Computed values

Q: What does DFT-r2SCAN give for orthorhombic ZnMnAlS4 in No. 74 (at 600 K) (remark: metallic, and in good metals electrons carry most of the heat; the lattice part leaves out scattering by electrons, so may be too high)?
A: The lattice thermal conductivity κL of an individual 100 nm crystallite along the a axis is 2.5 W/m-K, the lattice contribution to the thermal conductivity along b within one grain of size 100 nm is 2.8 W/m-K and the κL along c in a single 100 nm grain is 2.8 W/m-K.

Q: What does DFT-r2SCAN give for orthorhombic MgPd3O6 in No. 65 (at 300 K)?
A: The lattice thermal conductivity κL of an individual 100 nm crystallite along the a axis is 12 W/m-K, the lattice contribution to the thermal conductivity along b within one grain of size 100 nm is 10 W/m-K and the κL along c in a single 100 nm grain is 17 W/m-K.

Task: estimate the r²SCAN+rVV10 result for Gd2TeS2 in P-3m1 (at 600 K).
Answer: lattice thermal conductivity κL of an individual 100 nm crystallite along the a axis 1.4 W/m-K, lattice contribution to the thermal conductivity along b within one grain of size 100 nm 1.4 W/m-K and κL along c in a single 100 nm grain 1.5 W/m-K

Task: estimate the r²SCAN+rVV10 result for monoclinic LaBi3S6 in No. 11 (at 600 K).
Answer: lattice thermal conductivity κL of an individual 100 nm crystallite along the a axis 0.59 W/m-K, lattice contribution to the thermal conductivity along b within one grain of size 100 nm 1.2 W/m-K and κL along c in a single 100 nm grain 0.51 W/m-K

Task: estimate the DFT-r2SCAN result for rhombohedral ScZr3F15 in No. 167 (at 300 K).
Answer: lattice thermal conductivity κL of an individual 100 nm crystallite along the a axis 2.5 W/m-K, lattice contribution to the thermal conductivity along b within one grain of size 100 nm 2.5 W/m-K and κL along c in a single 100 nm grain 3.5 W/m-K

Task: estimate the DFT-r2SCAN result for beta-Li3AsO4 (at 600 K).
Answer: lattice thermal conductivity κL of an individual 100 nm crystallite along the a axis 5.4 W/m-K, lattice contribution to the thermal conductivity along b within one grain of size 100 nm 4.0 W/m-K and κL along c in a single 100 nm grain 6.4 W/m-K

Task: estimate the r²SCAN+U result for tetragonal CoAsO4 in No. 109 (at 300 K).
Answer: lattice thermal conductivity κL of an individual 100 nm crystallite along the a axis 16 W/m-K, lattice contribution to the thermal conductivity along b within one grain of size 100 nm 16 W/m-K and κL along c in a single 100 nm grain 28 W/m-K

Task: estimate the DFT-r2SCAN result for tetragonal PdCrTiO6 in No. 102 (at 300 K).
Answer: lattice thermal conductivity κL of an individual 100 nm crystallite along the a axis 4.7 W/m-K, lattice contribution to the thermal conductivity along b within one grain of size 100 nm 4.7 W/m-K and κL along c in a single 100 nm grain 3.4 W/m-K